* CaCd2P2(0001) with a BaMoO3(111) overlayer: r²SCAN+rVV10 (remark: this method failed a lab check: work of separation) work of separation 1.48 J/m²
* Cm InGa3N4(010) [wurtzite (11-20)] on Pca21 CoAsS(010): r²SCAN+rVV10 work of separation 2.02 J/m², shortest distance across 2.08 Å, interface dipole -0.33 eV